{"formula": "C", "sg": "Fd-3m", "case": "Be on C's site next to Si on C's site", "xc": "HSE06", "transition level above valence band (0/-1) [eV]": 3.78, "transition level below conduction band (0/-1) [eV]": 1.52, "transition level above valence band (-1/-2) [eV]": 4.41, "transition level below conduction band (-1/-2) [eV]": 0.89}
{"formula": "Ca(SCN)2 (calcium thiocyanate)", "sg": "C2/c, no. 15", "case": "La on the Ca site (La_Ca)", "xc": "r²SCAN with HSE06 band edges", "remark": "further charges may be stable", "transition level above valence band (+1/-1) [eV]": 3.41, "transition level below conduction band (+1/-1) [eV]": 1.19}
{"formula": "BaSr4Au2O8", "sg": "I4/mmm", "case": "N on O's site", "xc": "DD-RSH-CAM", "transition level above valence band (+1/0) [eV]": 2.09, "transition level below conduction band (+1/0) [eV]": 2.31, "transition level above valence band (0/-1) [eV]": 3.27, "transition level below conduction band (0/-1) [eV]": 1.14}
{"formula": "Ba2YHO3", "sg": "P4/nmm", "case": "O vacancy, site 2c at 0.25 0.25 0.92", "xc": "DD-RSH-CAM", "transition level above valence band (+2/+1) [eV]": 3.62, "transition level below conduction band (+2/+1) [eV]": 2.18, "transition level above valence band (+1/0) [eV]": 4.32, "transition level below conduction band (+1/0) [eV]": 1.49, "transition level above valence band (0/-1) [eV]": 5.30, "transition level below conduction band (0/-1) [eV]": 0.50}
{"formula": "BaZrN2", "sg": "P4/nmm, no. 129", "case": "K on the Ba site (K_Ba)", "xc": "HSE06", "transition level above valence band (0/-1) [eV]": 0.01, "transition level below conduction band (0/-1) [eV]": 2.06}
{"formula": "Cu2CdGeTe2Se2", "sg": "Fmm2, no. 42", "case": "Li on the Cd site (Li_Cd)", "xc": "r²SCAN+rVV10 with HSE06 band edges", "transition level above valence band (0/-1) [eV]": 0.03, "transition level below conduction band (0/-1) [eV]": 0.58}
{"formula": "GaAs (gallium monoarsenide)", "case": "Cu-S pair (Cu_Ga–S_As)", "xc": "HSE06", "transition level above valence band (0/-1) [eV]": 0.23, "transition level below conduction band (0/-1) [eV]": 1.12}
{"formula": "BiInTeS2", "sg": "P2_1/m, no. 11", "case": "F on the Te site (F_Te)", "xc": "HSE06", "transition level above valence band (+1/-1) [eV]": 1.31, "transition level below conduction band (+1/-1) [eV]": 0.30}
{"formula": "Y3BiO3", "sg": "C2/m, no. 12", "case": "Cr on the Y site (Cr_Y), 4i site at (0.13, 0, 0.9)", "xc": "HSE06", "remark": "further charges may be stable", "transition level above valence band (-1/-2) [eV]": 0.21, "transition level below conduction band (-1/-2) [eV]": 0.50}
{"formula": "Sr2SmSbO6", "sg": "P21/c", "case": "Mg on Sm's site", "xc": "HSE06", "remark": "4f levels left out", "transition level above valence band (+1/0) [eV]": 0.65, "transition level below conduction band (+1/0) [eV]": 4.98, "transition level above valence band (0/-1) [eV]": 0.70, "transition level below conduction band (0/-1) [eV]": 4.93}
{"formula": "bixbyite In2O3", "sg": "Ia-3", "case": "C on O's site", "xc": "HSE06", "remark": "the host may rearrange around C_O(+4)", "transition level above valence band (+4/+2) [eV]": 2.24, "transition level below conduction band (+4/+2) [eV]": 0.36}
{"formula": "Ba4SrO5", "sg": "I4/m, no. 87", "case": "La on the Ba site (La_Ba)", "xc": "DD-RSH-CAM", "transition level above valence band (+1/0) [eV]": 4.80, "transition level below conduction band (+1/0) [eV]": 0.00}